TiGeO4 in P-421m by MACE-MPA-0+D3(BJ) (machine-learned potential) => volume of the unit cell 119.6 Å³, number of atoms in the cell 12
Sc₂MnZn₃ in P6₃/mmc, no. 194 by r2SCAN => volume of the unit cell (Z = 2) 202.0 Å³, volume per atom 16.83 Å³
PdCo₂IrGe₂ in P6̄m2, no. 187 by PET-OMat-S (machine-learned potential) => volume of the unit cell 81.51 Å³, number of atoms in the cell 6, volume per atom 13.58 Å³
Mg₂CoPtCu₄ in I4/mmm, no. 139 by PBEsol (remark: not the ground state) => volume of the unit cell 206.7 Å³, number of formula units Z 2, volume per atom 12.92 Å³
TlGeP in P3m1 by PBEsol => volume of the unit cell 154.3 Å³, number of atoms in the cell 6
CsKTe in P4/nmm by r2SCAN+rVV10 => volume of the unit cell (Z = 2) 277.4 Å³
Pt₂Cu₃Al₂ in R3m, no. 160 by r2SCAN => volume of the unit cell (hexagonal axes, Z = 3) 286.9 Å³, volume per atom 13.66 Å³
CoRh₂Ir in Cm, no. 8 by r2SCAN => volume of the unit cell 106.3 Å³, number of atoms in the cell 8
Lu4CO3 in Cmmm by r2SCAN => volume of the unit cell (Z = 2) 213.6 Å³
AgAl₆Sn in P4/mmm, no. 123 by PET-MAD-S 1.6 (machine-learned potential) => volume of the unit cell 138.2 Å³, number of atoms in the cell 8, volume per atom 17.27 Å³
bcc tungsten by SevenNet-l3i5 (machine-learned potential) => volume of the unit cell (2 atoms) 32.43 Å³
HgCd₆SeTe₆ in R3m, no. 160 by LDA => volume of the unit cell (hexagonal axes) 1375 Å³, number of atoms in the cell 42
AuBiNF in P3m1, no. 156 by PBE+D3(BJ) => volume of the unit cell 74.88 Å³, number of formula units Z 1
Cu₆Mn₉O₂₀ in Cm, no. 8 by r2SCAN+U+rVV10 => volume of the unit cell (140 atoms) 1443 Å³
Pt3PdSe8 in R-3m by rVV10 => volume of the unit cell (hexagonal axes) 835.5 Å³, number of formula units Z 3, volume per atom 23.21 Å³
PdPtAgS3 in C2/m by r2SCAN => volume of the unit cell 447.3 Å³, number of formula units Z 4
vacancy-ordered double perovskite Rb2SnCl6 in Fm-3m by r2SCAN+D3(BJ) => volume of the unit cell 1016 Å³, number of formula units Z 4, volume per atom 28.23 Å³
Cu3Se2 in R32 by r2SCAN => volume of the unit cell (hexagonal axes, 15 atoms) 252.1 Å³
In₂GaAs₃ in I4̄m2, no. 119 by PBEsol+D3 => volume of the unit cell (Z = 2) 314.3 Å³
Tl₂SnPbS₃ in Cm, no. 8 by HSE06 => volume of the unit cell (Z = 2) 401.6 Å³
Mg₃GaSn₄ in Pmmm, no. 47 by SevenNet-l3i5 (machine-learned potential) => volume of the unit cell 194.1 Å³, number of atoms in the cell 8, volume per atom 24.26 Å³
CoAu₂Cu₃Sn₆ in P3m1, no. 156 by r2SCAN => volume of the unit cell (Z = 1) 234.1 Å³
Ag4AuSn in C2 by r2SCAN => volume of the unit cell (Z = 2) 219.1 Å³, volume per atom 18.25 Å³
wurtzite gallium phosphide in P6₃mc, no. 186 by WC => volume of the unit cell (4 atoms) 82.34 Å³